PbRh2Y2Si (Imma)
functional: r²SCAN
unit cell volume (Z = 4): 506.6 Å³

Ga2AlAs3 (P31m)
functional: GGA-PBEsol
unit-cell volume: 272.6 Å³
number of atoms in the cell: 12

fluorite-type LaH2 (Fm-3m)
functional: GGA-PBE
unit cell volume (12 atoms): 181.5 Å³
volume per atom: 15.13 Å³

SiW (P4/nmm)
functional: rSCAN
cell volume V: 55.72 Å³
number of formula units Z: 2

LiCd (Pm-3m)
functional: PET-OMat-S (machine-learned potential)
volume of the conventional unit cell (2 atoms): 36.73 Å³
volume per atom: 18.36 Å³

MgRuB (Fddd)
functional: r²SCAN
unit-cell volume: 625.0 Å³
number of atoms in the cell: 48

MgCd5Se5Te (Cm)
functional: GGA-PBEsol
conventional cell volume: 690.8 Å³
number of atoms in the cell: 24

Hg2CdTe3 (Imm2)
functional: GGA-PBEsol
cell volume (12 atoms): 413.8 Å³

K2TeI2Br2 (Pmmn)
functional: r²SCAN
conventional cell volume: 568.7 Å³
number of formula units Z: 2

LuCaLiF6 (P3)
functional: GGA-PBEsol
volume of the unit cell (9 atoms): 99.86 Å³

In2SbAs (P-4m2)
functional: MACE-MPA-0 (machine-learned potential)
conventional cell volume: 131.8 Å³
number of formula units Z: 1
volume per atom: 32.95 Å³

V2CaAs2 (P-3m1)
functional: PET-OMat-S (machine-learned potential)
volume of the conventional unit cell: 98.63 Å³
number of atoms in the cell: 5
volume per atom: 19.73 Å³

Hg4PbSe4Te (I-4m2)
functional: r²SCAN
conventional cell volume: 652.9 Å³
number of formula units Z: 2

AlNb4C3 MAX phase
functional: GGA-PBEsol
unit cell volume (Z = 2): 203.7 Å³

Y2Sc2InN5 (Imm2)
functional: MACE-MPA-0 (machine-learned potential)
volume of the unit cell (Z = 2): 262.2 Å³

SnP2S6 (R3)
functional: r²SCAN+rVV10
conventional cell volume (hexagonal axes, 27 atoms): 610.7 Å³